Formula  Space group  Method  Bulk modulus B [GPa]
Mg5Mo4Re2O24  P-1  r2SCAN  11